Rb2KCrF6 [Fm-3m]
functional: PBEsol+U
cell volume (Z = 4): 686.2 Å³

I6 In1 K3 Tl2 [Cm, monoclinic]
functional: DFT-HSE06
cell volume: 1092 Å³
number of atoms in the cell: 24

In2 Li2 Se6 Si1 [Cc, monoclinic]
functional: B3LYP
cell volume: 1214 Å³
number of atoms in the cell: 44
volume per atom: 27.59 Å³

Fe2 Mn1 Ni1 Pt2 [P4mm, tetragonal]
functional: MACE-MPA-0 (machine-learned potential)
remark: not the ground state
cell volume: 81.53 Å³
number of atoms in the cell: 6

AsTe2 [C2/m]
functional: PBEsol+D3(BJ)
cell volume (Z = 4): 306.6 Å³
volume per atom: 25.55 Å³

TiCo2Pd [P4mm]
functional: MACE-MPA-0 (machine-learned potential)
cell volume: 53.31 Å³
number of atoms in the cell: 4

hexagonal chromium disilicide
functional: SevenNet-l3i5 (machine-learned potential)
cell volume: 107.0 Å³
number of formula units Z: 3

Ge1 Pt1 Sr2 [Cmcm, orthorhombic]
functional: r2SCAN+rVV10
cell volume: 399.0 Å³
number of formula units Z: 4

ZrNbBi [Fmmm]
functional: DFT-PBEsol
cell volume: 523.7 Å³
number of atoms in the cell: 24
volume per atom: 21.82 Å³

Au1 Si1 Y1 [P63mc, hexagonal]
functional: rSCAN
cell volume: 123.5 Å³
number of atoms in the cell: 6

Ga5 In1 P3 Sb3 [P3m1, trigonal]
functional: DFT-r2SCAN
cell volume (Z = 1): 304.8 Å³

Y5Mg4Ru4 [I4/mmm]
functional: DFT-r2SCAN
cell volume (Z = 2): 562.9 Å³

Ge1 S2 Te2 W1 [P3m1, trigonal]
functional: rev-vdW-DF2
cell volume: 135.5 Å³
number of atoms in the cell: 6
volume per atom: 22.58 Å³

H6 Ir1 K2 Rb1 [Fm-3m, cubic]
functional: PET-OMAD-S+D3(BJ) (machine-learned potential)
cell volume: 570.5 Å³
number of atoms in the cell: 40
volume per atom: 14.26 Å³

Gd2Ti2O7 (gadolinium titanate) [Fd-3m, cubic]
functional: PBE+U
cell volume (88 atoms): 1082 Å³

As4 Ca2 Ir3 [P4mm, tetragonal]
functional: DFT-r2SCAN
cell volume (Z = 1): 171.8 Å³